Computed values

We ran GFN1-xTB (tight binding) on silicon carbide in P-6m2 and found that its volume of the conventional unit cell is 19.55 Å³ and its number of atoms in the cell is 2.